Simulation summary

r2SCAN run on Ca₂Zn₃Se₃TeS (Cm) finished: cell volume = 511.8 Å³, number of formula units Z = 2
r2SCAN run on Cs₂Ni₃Se₄ (Fmmm) finished: unit cell volume = 976.7 Å³, number of atoms in the cell = 36
r2SCAN run on LaIn₃(BO₃)₄ (R32) finished: volume of the unit cell (hexagonal axes, Z = 3) = 693.6 Å³
r2SCAN+rVV10 run on Cs2ZrI6 (Fm-3m) finished: cell volume V (Z = 4) = 1562 Å³